rhombohedral CaCO₃(101̄4) deposited on scheelite-type CaWO₄(001)
functional: r2SCAN+rVV10 with HSE06 band edges
valence-band offset (CaCO₃ minus CaWO₄): 0.60 eV
conduction-band offset (CaCO₃ minus CaWO₄): 2.15 eV

MgZr₂Ir₃ in P4/mmm, No. 123
functional: DFT (r2SCAN)
unscreened Drude plasma frequency ħω_p: 4.90 eV
smallest principal value of unscreened ħω_p: 3.92 eV
energy of the lowest plasmon mode: 12.18 eV
solar absorptance of an opaque sample: 42 %
fraction of daylight transmitted by a 10-nm-thick film: 23 %
hyperbolic bandwidth: 0.00 eV

Na₃AuO in Pm3̄m, No. 221
functional: DFT (r2SCAN)
ΔE_f: -0.9 eV/atom

bismuth(III) telluride (Bi₂Te₃) in P3̄m1, No. 164, holes
functional: HSE06 + SOC
absolute Seebeck coefficient S(T = 900 K) at doping level N = 1e+18 cm⁻³: -36 μV K⁻¹
absolute Seebeck coefficient S(T = 900 K) at doping level N = 1e+20 cm⁻³: 146 μV K⁻¹
absolute Seebeck coefficient S(T = 900 K) at doping level N = 1e+21 cm⁻³: 121 μV K⁻¹

Sc4Co3Cu in P4/mmm
functional: DFT (r2SCAN)
average interband ε₂ between 800 and 2500 nm: 19

gallium sesquisulfide (Ga₂S₃) in Cm, No. 8, temp. 300 K
functional: r2SCAN+rVV10
lattice thermal conductivity along the a axis within a single 100 nm grain: 1.8 W/(m K)
b-axis lattice thermal conductivity of a single 100 nm grain: 11 W/(m K)
κ_L ∥ c (within one 100 nm grain): 2.1 W/(m K)

PrBi2O4Br in P4/mmm
functional: DFT (r2SCAN)
electron DOS effective mass: 0.30 m0
CB effective density of states at 300 K: 4.2e+18 cm^-3
energy of the next conduction band above the lowest one: 1.98 eV
m_h*: 1.1 m0
m*_DOS,h: 2.1 m0
VB effective density of states at 300 K: 7.6e+19 cm^-3

CsCO₂N₄ in P1̄, No. 2
functional: r2SCAN shifted to the HSE06 gap
refractive index extrapolated to infinite wavelength: 1.87
ion-clamped dielectric constant: 3.49
refractive index at 589 nm: 2.00
Δn(λ → ∞): 0.706
optical birefringence at 589 nm: 0.883
direct absorption edge (α = 1 μm⁻¹): 2.69 eV

cubic ZrN(100) grown on hexagonal MoC(101̄0)
functional: r2SCAN+rVV10
W_sep: 3.22 J m⁻²
d_min (film–substrate): 2.26 Å
contact potential: -3.23 eV

diantimony trioxide (Sb₂O₃) in Cmcm, No. 63
functional: r2SCAN+rVV10
remark: doubtful: it includes the strain energy of another functional's geometry
ΔE_f: -1.2 eV/atom
measured: Sb2O3 (senarmontite, cubic, Fd-3m): formation enthalpy = -1.461 eV/atom

CaSc4O6 in Cmcm, (130) surface
functional: DFT (r2SCAN)
r2SCAN molecular adsorption energy of CH₄: -0.19 eV

Y3IrO6 in R-3, Ir on Y's site
functional: hybrid DFT (HSE06)
E(−/+) - E_VBM: 0.87 eV
E_CBM - E(−/+): 2.98 eV
E(2−/−) - E_VBM: 1.92 eV
E_CBM - E(2−/−): 1.93 eV
E(4−/2−) - E_VBM: 2.79 eV
E_CBM - E(4−/2−): 1.06 eV